Simulation summary

Q: What does DFT (PBE) give for Si3HfCN3 in P4mm?
A: The calculated Eg is 0.0 eV.